{"formula": "orthorhombic Tl2K", "sg": "Imma", "xc": "isotropic Eliashberg theory in PBEsol", "superconducting temperature by isotropic Eliashberg theory [K]": 2.9}
{"formula": "ZrIrSb", "sg": "F-43m", "xc": "DFT-PBE", "net moment [μB per atom]": 0.00}
{"formula": "orthorhombic PdLi2O2", "sg": "Immm", "case": "[010] axis strained uniaxially by -2.25%", "xc": "DFT-PBE", "remark": "doubtful", "hole mass (harmonic mean over directions) [m_e]": 2.446}
{"formula": "orthorhombic Ac2KSbTe5", "sg": "Pmm2", "xc": "r2SCAN+rVV10", "density [g/cm³]": 6.55, "energy above competing phases [meV/atom]": 75, "cohesive energy [eV/atom]": 3.95, "states at Fermi level [per eV per atom]": 0.20}
{"formula": "rhombohedral ordered Cd0.2Hg0.2Zn0.6S", "sg": "R3m", "case": "(0001) biaxial strain, ε = +0.8%", "xc": "DFT-PBEsol", "mean electron mass [electron masses]": 0.11}
{"formula": "hcp Cd", "sg": "P63/mmc", "xc": "DFT-PBEsol", "mean Fermi velocity [10⁵ m/s]": 13.49, "Drude plasma energy (mean over directions) [eV]": 7.992, "Drude plasma energy (in the basal plane) [eV]": 7.608, "Drude plasma energy (along c) [eV]": 8.711, "resistivity times mean free path, ρλ (mean over directions) [10⁻¹⁶ Ω m²]": 11.96, "resistivity times mean free path, ρλ (in the basal plane) [10⁻¹⁶ Ω m²]": 12.80}
{"formula": "orthorhombic HfCs2Se3", "sg": "Cmcm", "xc": "DFT-r2SCAN", "calculated least direct gap [eV]": 1.98}
{"formula": "tetragonal Cu2SrSe2", "sg": "I4/mmm", "xc": "DFT-PBEsol", "mean electron mass [electron masses]": 0.11}